Simulation summary

MnCuCs2S4 in Fddd by r²SCAN+rVV10 → mean atomic volume 28.0 Å³/atom
Ta4GdO12 in Pm by DFT (r2SCAN) → spin splitting between the valence band edges 0.07 eV, E_CBM(opposite spin) − E_CBM 3.04 eV